{"formula": "BaSr3Zr4O12", "sg": "Pm", "xc": "DFT (r2SCAN)", "u_rms(Zr) along a at 298 K [Å]": 0.058, "rms displacement u_rms of Zr along [010] at T = 298 K [Å]": 0.058, "rms vibrational amplitude of zirconium in the c direction at 298 K [Å]": 0.058, "u_rms(O) along a at 298 K [Å]": 0.090, "rms displacement u_rms of O along [010] at T = 298 K [Å]": 0.093, "rms vibrational amplitude of oxygen in the c direction at 298 K [Å]": 0.096}
{"formula": "IrSe2F", "sg": "C2/m", "xc": "DFT (r2SCAN)", "u_rms(F) along a at 298 K [Å]": 0.122, "rms displacement u_rms of F along [010] at T = 298 K [Å]": 0.099, "rms vibrational amplitude of fluorine in the c direction at 298 K [Å]": 0.107}
{"formula": "NdMnSbO", "sg": "P4/nmm", "xc": "DFT (r2SCAN)", "rms vibrational amplitude of neodymium in the c direction at 298 K [Å]": 0.092, "rms displacement of Nd perpendicular to c at 298 K [Å]": 0.076, "rms vibrational amplitude of manganese in the c direction at 298 K [Å]": 0.109, "rms displacement of Mn perpendicular to c at 298 K [Å]": 0.096, "rms vibrational amplitude of antimony in the c direction at 298 K [Å]": 0.089, "rms displacement of Sb perpendicular to c at 298 K [Å]": 0.098}
{"formula": "Ac2NiO4", "sg": "I4/mmm", "xc": "r2SCAN+U", "rms vibrational amplitude of nickel in the c direction at 298 K [Å]": 0.110, "rms displacement of Ni perpendicular to c at 298 K [Å]": 0.054, "rms vibrational amplitude of actinium in the c direction at 298 K [Å]": 0.061, "rms displacement of Ac perpendicular to c at 298 K [Å]": 0.078, "rms vibrational amplitude of oxygen in the c direction at 298 K [Å]": 0.094, "rms displacement of O perpendicular to c at 298 K [Å]": 0.103}
{"formula": "FeScTeO6", "sg": "P42nm", "xc": "r2SCAN+U", "rms vibrational amplitude of iron in the c direction at 298 K [Å]": 0.056, "rms displacement of Fe perpendicular to c at 298 K [Å]": 0.068, "rms vibrational amplitude of scandium in the c direction at 298 K [Å]": 0.057, "rms displacement of Sc perpendicular to c at 298 K [Å]": 0.068, "rms vibrational amplitude of tellurium in the c direction at 298 K [Å]": 0.047, "rms displacement of Te perpendicular to c at 298 K [Å]": 0.051}
{"formula": "melilite-type Ba2MgGe2O7", "xc": "DFT (r2SCAN)", "rms vibrational amplitude of oxygen in the c direction at 298 K [Å]": 0.094, "rms displacement of O perpendicular to c at 298 K [Å]": 0.106}
{"formula": "SmPO4", "sg": "P21/c", "xc": "DFT (r2SCAN)", "u_rms(Sm) along a at 298 K [Å]": 0.068, "rms displacement u_rms of Sm along [010] at T = 298 K [Å]": 0.064, "rms vibrational amplitude of samarium in the c direction at 298 K [Å]": 0.066, "u_rms(P) along a at 298 K [Å]": 0.059, "rms displacement u_rms of P along [010] at T = 298 K [Å]": 0.062, "rms vibrational amplitude of phosphorus in the c direction at 298 K [Å]": 0.062}
{"formula": "OsPS", "sg": "P21/c", "xc": "DFT (r2SCAN)", "u_rms(Os) along a at 298 K [Å]": 0.043, "rms displacement u_rms of Os along [010] at T = 298 K [Å]": 0.043, "rms vibrational amplitude of osmium in the c direction at 298 K [Å]": 0.043, "u_rms(P) along a at 298 K [Å]": 0.055, "rms displacement u_rms of P along [010] at T = 298 K [Å]": 0.054, "rms vibrational amplitude of phosphorus in the c direction at 298 K [Å]": 0.055}
{"formula": "SrGeV2O8", "sg": "C2/c", "xc": "DFT (r2SCAN)", "u_rms(V) along a at 298 K [Å]": 0.082, "rms displacement u_rms of V along [010] at T = 298 K [Å]": 0.064, "rms vibrational amplitude of vanadium in the c direction at 298 K [Å]": 0.076, "u_rms(O) along a at 298 K [Å]": 0.101, "rms displacement u_rms of O along [010] at T = 298 K [Å]": 0.093, "rms vibrational amplitude of oxygen in the c direction at 298 K [Å]": 0.102}
{"formula": "SrLaMgRuO6", "sg": "Pc", "xc": "DFT (r2SCAN)", "u_rms(O) along a at 298 K [Å]": 0.083, "rms displacement u_rms of O along [010] at T = 298 K [Å]": 0.087, "rms vibrational amplitude of oxygen in the c direction at 298 K [Å]": 0.085}
{"formula": "CuZn2F6", "sg": "P21/c", "xc": "DFT (r2SCAN)", "u_rms(Cu) along a at 298 K [Å]": 0.082, "rms displacement u_rms of Cu along [010] at T = 298 K [Å]": 0.116, "rms vibrational amplitude of copper in the c direction at 298 K [Å]": 0.090, "u_rms(Zn) along a at 298 K [Å]": 0.088, "rms displacement u_rms of Zn along [010] at T = 298 K [Å]": 0.106, "rms vibrational amplitude of zinc in the c direction at 298 K [Å]": 0.093}
{"formula": "Mg2AsN3", "sg": "Cmc21", "xc": "DFT (r2SCAN)", "u_rms(Mg) along a at 298 K [Å]": 0.070, "rms displacement u_rms of Mg along [010] at T = 298 K [Å]": 0.070, "rms vibrational amplitude of magnesium in the c direction at 298 K [Å]": 0.082, "u_rms(As) along a at 298 K [Å]": 0.056, "rms displacement u_rms of As along [010] at T = 298 K [Å]": 0.054, "rms vibrational amplitude of arsenic in the c direction at 298 K [Å]": 0.055}
{"formula": "CaLa2PtO6", "sg": "P21/c", "xc": "DFT (r2SCAN)", "u_rms(Pt) along a at 298 K [Å]": 0.056, "rms displacement u_rms of Pt along [010] at T = 298 K [Å]": 0.054, "rms vibrational amplitude of platinum in the c direction at 298 K [Å]": 0.056, "u_rms(O) along a at 298 K [Å]": 0.090, "rms displacement u_rms of O along [010] at T = 298 K [Å]": 0.089, "rms vibrational amplitude of oxygen in the c direction at 298 K [Å]": 0.092}
{"formula": "Lu2NiMnO6", "sg": "P21/c", "xc": "r2SCAN+U", "u_rms(Mn) along a at 298 K [Å]": 0.054, "rms displacement u_rms of Mn along [010] at T = 298 K [Å]": 0.052, "rms vibrational amplitude of manganese in the c direction at 298 K [Å]": 0.053, "u_rms(O) along a at 298 K [Å]": 0.072, "rms displacement u_rms of O along [010] at T = 298 K [Å]": 0.070, "rms vibrational amplitude of oxygen in the c direction at 298 K [Å]": 0.074}
{"formula": "Ca7CuPt2O12", "sg": "C2", "xc": "DFT (r2SCAN)", "u_rms(Pt) along a at 298 K [Å]": 0.056, "rms displacement u_rms of Pt along [010] at T = 298 K [Å]": 0.059, "rms vibrational amplitude of platinum in the c direction at 298 K [Å]": 0.055, "u_rms(O) along a at 298 K [Å]": 0.086, "rms displacement u_rms of O along [010] at T = 298 K [Å]": 0.096, "rms vibrational amplitude of oxygen in the c direction at 298 K [Å]": 0.086}
{"formula": "Sc4OsCl4", "sg": "C2/c", "xc": "DFT (r2SCAN)", "u_rms(Cl) along a at 298 K [Å]": 0.108, "rms displacement u_rms of Cl along [010] at T = 298 K [Å]": 0.105, "rms vibrational amplitude of chlorine in the c direction at 298 K [Å]": 0.107}
{"formula": "V2CAs MAX phase", "xc": "DFT (r2SCAN)", "rms vibrational amplitude of vanadium in the c direction at 298 K [Å]": 0.055, "rms displacement of V perpendicular to c at 298 K [Å]": 0.060, "rms vibrational amplitude of carbon in the c direction at 298 K [Å]": 0.065, "rms displacement of C perpendicular to c at 298 K [Å]": 0.061, "rms vibrational amplitude of arsenic in the c direction at 298 K [Å]": 0.054, "rms displacement of As perpendicular to c at 298 K [Å]": 0.060}
{"formula": "pyroxene-type FeGeO3", "xc": "r2SCAN+U", "u_rms(O) along a at 298 K [Å]": 0.085, "rms displacement u_rms of O along [010] at T = 298 K [Å]": 0.085, "rms vibrational amplitude of oxygen in the c direction at 298 K [Å]": 0.080}
{"formula": "Sr3Ga2P4", "sg": "C2/c", "xc": "DFT (r2SCAN)", "u_rms(P) along a at 298 K [Å]": 0.091, "rms displacement u_rms of P along [010] at T = 298 K [Å]": 0.084, "rms vibrational amplitude of phosphorus in the c direction at 298 K [Å]": 0.101}
{"formula": "GeIrSe", "sg": "P21", "xc": "DFT (r2SCAN)", "u_rms(Ge) along a at 298 K [Å]": 0.064, "rms displacement u_rms of Ge along [010] at T = 298 K [Å]": 0.063, "rms vibrational amplitude of germanium in the c direction at 298 K [Å]": 0.064, "u_rms(Ir) along a at 298 K [Å]": 0.054, "rms displacement u_rms of Ir along [010] at T = 298 K [Å]": 0.053, "rms vibrational amplitude of iridium in the c direction at 298 K [Å]": 0.053}
{"formula": "NiMnP2O7", "sg": "C2", "xc": "r2SCAN+U", "u_rms(P) along a at 298 K [Å]": 0.069, "rms displacement u_rms of P along [010] at T = 298 K [Å]": 0.070, "rms vibrational amplitude of phosphorus in the c direction at 298 K [Å]": 0.065, "u_rms(O) along a at 298 K [Å]": 0.097, "rms displacement u_rms of O along [010] at T = 298 K [Å]": 0.093, "rms vibrational amplitude of oxygen in the c direction at 298 K [Å]": 0.095}
{"formula": "BaEr2Se4", "sg": "Pnma", "xc": "r2SCAN+rVV10", "u_rms(Ba) along a at 298 K [Å]": 0.098, "rms displacement u_rms of Ba along [010] at T = 298 K [Å]": 0.089, "rms vibrational amplitude of barium in the c direction at 298 K [Å]": 0.101, "u_rms(Er) along a at 298 K [Å]": 0.093, "rms displacement u_rms of Er along [010] at T = 298 K [Å]": 0.085, "rms vibrational amplitude of erbium in the c direction at 298 K [Å]": 0.088}
{"formula": "K2HI", "sg": "Pnma", "xc": "r2SCAN+rVV10", "u_rms(I) along a at 298 K [Å]": 0.170, "rms displacement u_rms of I along [010] at T = 298 K [Å]": 0.152, "rms vibrational amplitude of iodine in the c direction at 298 K [Å]": 0.190}
{"formula": "Sr6ScCr(BO3)6", "sg": "R-3", "xc": "r2SCAN+U", "rms vibrational amplitude of boron in the c direction at 298 K [Å]": 0.071, "rms displacement of B perpendicular to c at 298 K [Å]": 0.075, "rms vibrational amplitude of oxygen in the c direction at 298 K [Å]": 0.081, "rms displacement of O perpendicular to c at 298 K [Å]": 0.089}
{"formula": "Hf2Se3S", "sg": "P-3m1", "xc": "r2SCAN+rVV10", "rms vibrational amplitude of hafnium in the c direction at 298 K [Å]": 0.120, "rms displacement of Hf perpendicular to c at 298 K [Å]": 0.080, "rms vibrational amplitude of selenium in the c direction at 298 K [Å]": 0.098, "rms displacement of Se perpendicular to c at 298 K [Å]": 0.088, "rms vibrational amplitude of sulfur in the c direction at 298 K [Å]": 0.102, "rms displacement of S perpendicular to c at 298 K [Å]": 0.087}
{"formula": "Zn2CoWO6", "sg": "R3", "xc": "r2SCAN+U", "rms vibrational amplitude of zinc in the c direction at 298 K [Å]": 0.148, "rms displacement of Zn perpendicular to c at 298 K [Å]": 0.080, "rms vibrational amplitude of cobalt in the c direction at 298 K [Å]": 0.083, "rms displacement of Co perpendicular to c at 298 K [Å]": 0.067, "rms vibrational amplitude of tungsten in the c direction at 298 K [Å]": 0.060, "rms displacement of W perpendicular to c at 298 K [Å]": 0.063}
{"formula": "SrPtTeO6", "sg": "P312", "xc": "DFT (r2SCAN)", "rms vibrational amplitude of strontium in the c direction at 298 K [Å]": 0.075, "rms displacement of Sr perpendicular to c at 298 K [Å]": 0.088, "rms vibrational amplitude of platinum in the c direction at 298 K [Å]": 0.075, "rms displacement of Pt perpendicular to c at 298 K [Å]": 0.056, "rms vibrational amplitude of tellurium in the c direction at 298 K [Å]": 0.076, "rms displacement of Te perpendicular to c at 298 K [Å]": 0.057}
{"formula": "ZnGaAlSe4", "sg": "I-4", "xc": "DFT (r2SCAN)", "rms vibrational amplitude of selenium in the c direction at 298 K [Å]": 0.098, "rms displacement of Se perpendicular to c at 298 K [Å]": 0.098}
{"formula": "Ca5VN5", "sg": "Pbcm", "xc": "DFT (r2SCAN)", "u_rms(N) along a at 298 K [Å]": 0.084, "rms displacement u_rms of N along [010] at T = 298 K [Å]": 0.090, "rms vibrational amplitude of nitrogen in the c direction at 298 K [Å]": 0.089}
{"formula": "Ba2GdInSe5", "sg": "Cmc21", "xc": "r2SCAN+rVV10", "u_rms(Ba) along a at 298 K [Å]": 0.096, "rms displacement u_rms of Ba along [010] at T = 298 K [Å]": 0.114, "rms vibrational amplitude of barium in the c direction at 298 K [Å]": 0.113, "u_rms(Gd) along a at 298 K [Å]": 0.090, "rms displacement u_rms of Gd along [010] at T = 298 K [Å]": 0.103, "rms vibrational amplitude of gadolinium in the c direction at 298 K [Å]": 0.102}
{"formula": "Sr6NiRu2O12", "sg": "C2/m", "xc": "r2SCAN+U", "u_rms(Ru) along a at 298 K [Å]": 0.052, "rms displacement u_rms of Ru along [010] at T = 298 K [Å]": 0.052, "rms vibrational amplitude of ruthenium in the c direction at 298 K [Å]": 0.059, "u_rms(O) along a at 298 K [Å]": 0.093, "rms displacement u_rms of O along [010] at T = 298 K [Å]": 0.094, "rms vibrational amplitude of oxygen in the c direction at 298 K [Å]": 0.088}
{"formula": "ZrRhP", "sg": "Pnma", "xc": "DFT (r2SCAN)", "u_rms(Zr) along a at 298 K [Å]": 0.058, "rms displacement u_rms of Zr along [010] at T = 298 K [Å]": 0.063, "rms vibrational amplitude of zirconium in the c direction at 298 K [Å]": 0.056, "u_rms(Rh) along a at 298 K [Å]": 0.065, "rms displacement u_rms of Rh along [010] at T = 298 K [Å]": 0.062, "rms vibrational amplitude of rhodium in the c direction at 298 K [Å]": 0.064}